Q: What does DFT (r2SCAN) give for Ti5Ir [P4/mmm]?
A: The volume of the conventional unit cell (6 atoms) is 98.18 Å³.

Task: estimate the DFT (r2SCAN) result for CrCo2 [Cmcm].
Answer: unit-cell volume 138.6 Å³ and number of atoms in the cell 12

Task: estimate the DFT (r2SCAN) result for Zr2CuSi [Pnma].
Answer: cell volume (32 atoms) 562.9 Å³

Task: estimate the rev-vdW-DF2 result for AlSiS3 [P-31m].
Answer: cell volume (10 atoms) 194.8 Å³

Q: What does r2SCAN+rVV10 give for Na2SbBr5 [C2]?
A: The volume of the conventional unit cell (16 atoms) is 497.4 Å³.

Task: estimate the PET-OMat-S (machine-learned potential) result for Ag8Cu [C2/m].
Answer: cell volume 309.5 Å³ and number of atoms in the cell 18

Task: estimate the hybrid DFT (HSE06) result for NaCl-type neptunium phosphide.
Answer: unit cell volume (8 atoms) 180.6 Å³

Q: What does hybrid DFT (HSE06) give for Ge18AsN23 [Pm]?
A: The unit-cell volume (Z = 1) is 526.7 Å³.